When Hg3ZnS2Te2 in P3m1 (-2.4% biaxial strain parallel to (0001)) is calculated with r2SCAN meta-GGA, the strain perpendicular to the (0001) plane is 1.807 %.

We ran DFT (PBEsol) on MgMnRu2 in R-3m (+1.5% biaxial strain parallel to (0001)) and found that its strain perpendicular to the (0001) plane is -0.943 %.

When wurtzite AlP in P63mc (-1.6% biaxial strain parallel to (0001)) is calculated with r2SCAN meta-GGA, the strain perpendicular to the (0001) plane is 0.772 %.

When Ge5Si8C in R3m (-3% biaxial strain parallel to (0001)) is calculated with r2SCAN meta-GGA, the strain perpendicular to the (0001) plane is 1.234 %.